DFT results

crystal  symmetry  system  functional  remark  result
intermetallic YPt2Sn(10-10) slab  P63/mmc  d_slab = 11.7 Å  HSE06  -  vacuum work function 3.77 eV
lanthanum gold gallium selenide La2AuGaSe5  Cmc21  -  r2SCAN + spin-orbit coupling  -  spin-orbit-induced spin splitting in the valence band 7 meV; valence-band spin-splitting coefficient α 0.35 eV Å; energy separation of the spin-split conduction bands 0.00 meV; coefficient α of the linear-in-k spin splitting in the conduction band 0.08 eV Å
ThSe2I2  C2/m  -  r2SCAN+rVV10  -  shear modulus G 7.1 GPa; Young's modulus 18.2 GPa; Poisson ratio 0.29; mass density 5.65 g cm⁻³; bulk modulus under hydrostatic loading 12.8 GPa; universal elastic anisotropy index 2.3
stannite SnZnAg2Te4  -  -  PBEsol  -  G_VRH 14.75 GPa; polycrystalline Young's modulus (Hill) 40.05 GPa; second-order elastic constant C11 58.03 GPa; second-order elastic constant C12 39.90 GPa; second-order elastic constant C13 41.01 GPa; second-order elastic constant C33 60.48 GPa
intermetallic VPdPt  Fddd  -  LDA  -  N(E) within ~0.4 eV of E_F 0.794 states/eV per atom
intermetallic ScMg4Ag5  P4/mmm  -  r2SCAN  -  absorptive part of the interband relative permittivity at 0.5 eV 109; absorptive part of the interband relative permittivity at 0.75 eV 38; absorptive part of the interband relative permittivity at 1 eV 17; absorptive part of the interband relative permittivity at 1.25 eV 12; absorptive part of the interband relative permittivity at 1.5 eV 11; absorptive part of the interband relative permittivity at 2 eV 12
Ta24.8Si4.4O70.8 glass  -  -  r2SCAN  a learned potential made the glass  ε(0) 16.558
rubidium sodium lithium oxide Rb4NaLi3O4  P-42m  -  r2SCAN  -  mean atomic volume 16.1 Å^3/atom
radium manganese hydride RaMnH9  P63/mmc  -  r2SCAN  -  basal-plane hole effective mass 14 m_e; hole eff. mass (c direction) 4.8 m_e
iridium tantalum oxide IrTaO4  I41md  mobile holes (h⁺)  r2SCAN + spin-orbit coupling  The undoped crystal's own electrons and holes change the coefficient by 10 μV/K or more up to 10¹⁸ per cm³ at 900 K, and the second set's often at heavier doping and lower temperature too. Those values hang on the gap, and on giving electrons and holes the same relaxation time. r2SCAN usually makes a gap too narrow. HSE06 gives these bands a gap of 2.34 eV  600 K Seebeck coefficient when doped to 1e+18 carriers per cubic centimeter 705 μV K⁻¹; 600 K Seebeck coefficient when doped to 1e+19 carriers per cubic centimeter 507 μV K⁻¹; 600 K Seebeck coefficient when doped to 1e+20 carriers per cubic centimeter 312 μV K⁻¹; 600 K Seebeck coefficient when doped to 1e+21 carriers per cubic centimeter 136 μV K⁻¹
palladium germanide Pd3Ge  Immm  -  r2SCAN  -  elastic constant C44 30.5 GPa; elastic constant C55 80.5 GPa; elastic constant C66 59.6 GPa
Cu2MnZr8(PO4)12  P-1  -  r2SCAN+U shifted to the HSE06 gap  -  589 nm refractive index along an indicatrix axis inclined at 14° to a 1.70; refractive index at 44° from [001] at a wavelength of 589 nm 1.70; 589 nm refractive index along an indicatrix axis inclined at 30° to b 1.71
titanium rhodium copper silicide TiRhCuSi2  I-4m2  -  PBEsol  -  lowest zone-center optical phonon frequency (negative if imaginary) 106.5 1/cm; phonon contribution to the basal-plane electrical resistivity at 300 K 47.34 uOhm cm; phonon contribution to the c-axis resistivity at 300 K 42.08 uOhm cm; electron-phonon interaction constant lambda 0.335; electron mean free path at 300 K 5.791 nm
Na3PtSb2  Immm  -  r2SCAN+rVV10  -  Pt 5d orbital occupancy per atom 9.2; normalized first moment of the occupied Pt 5d projected density of states about E_F -3.01 eV; Sb 5s orbital occupancy per atom 1.7; normalized first moment of the occupied Sb 5s projected density of states about E_F -9.13 eV; Sb 5p orbital occupancy per atom 4.0; normalized first moment of the occupied Sb 5p projected density of states about E_F -2.30 eV
niobium cobalt nickel silicide Nb3CoNi2Si3  P3m1  (0001) in-plane biaxial strain of +0.5%  r2SCAN  doubtful: the average over energy may be far from the value at the Fermi level itself, and can even change the other way  N(E) within ~0.2 eV of E_F 0.468 states/eV per atom
intermetallic VCr5Mn6  Cmmm  -  r2SCAN  -  formation energy from the elements -0.04 eV atom⁻¹
Ba2ZnSb2 (110) [Ibam]/KYS2 (0001) [R-3m] interface  -  -  r2SCAN+rVV10  -  interface separation energy 0.70 J m⁻²; shortest nearest-neighbor distance across the interface 3.18 Å; potential step due to the interface dipole 2.34 eV
AuZn (110) [Pm-3m]/LiO (11-20) [P63/mmc] interface  -  -  r2SCAN+rVV10  -  shortest nearest-neighbor distance across the interface 1.91 Å; potential step due to the interface dipole 1.80 eV
intermetallic Cr2CoIr  I4/mmm  -  r2SCAN  -  mass density 11.5 g cm⁻³
Zn2PbO4  Cmmm  -  r2SCAN  -  computed E_gap 0.27 eV
strontium bismuth oxide Sr2Bi2O7  C2/m  -  HSE06  -  computed E_gap 2.78 eV
strontium scandium oxide Sr3Sc4O9  R3  -  r2SCAN  -  mean atomic volume 13.7 Å^3/atom
intermetallic BaPt4Zn6  P-6m2  -  r2SCAN  -  formation energy from the elements -0.56 eV atom⁻¹
CuCo2F9  C2  -  r2SCAN+U  -  elastic constant C11 175 GPa; elastic constant C12 55.6 GPa; elastic constant C13 91.7 GPa; elastic constant C22 165 GPa; elastic constant C23 84.3 GPa; elastic constant C33 137 GPa